Simulation summary

crystal & symmetry & theory & remark & result & measured \\
\hline
TiCaBaF$_{7}$ & P2$_{1}$/c, #14 & hybrid DFT (HSE06) & - & theoretical direct gap E$_{g}$^dir 3.45 eV & - \\
alpha-quartz GeO$_{2}$ & P3$_{1}$21, #152 & G0W0 with spin-orbit coupling & - & theoretical electronic band gap 6.78 eV & band gap 6.6 eV (hexagonal, quartz type) \\
Sc3Rh & Pnma & DFT (r2SCAN) & - & CIE L* 76; a* (CIELAB colour) 1; b* 8; colour coordinate C* (CIELAB) 8 & - \\
Ni$_{4}$Ti$_{2}$HfSb$_{4}$ & I$\bar{4}$2m, #121 & r²SCAN + spin-orbit coupling & The undoped crystal's own electrons and holes change the coefficient by 10 μV/K or more up to 10¹⁸ per cm³ at 600 K and up to 10¹⁹ at 900 K, and the second set's often at heavier doping and lower temperature too. Those values, of which some even have their sign reversed, hang on the gap, and on giving electrons and holes the same relaxation time. HSE06 gives these bands a gap of 0.88 eV & thermopower S (undoped, T = 600 K) -69 μV K⁻¹; thermopower S (undoped, T = 900 K) -107 μV K⁻¹ & - \\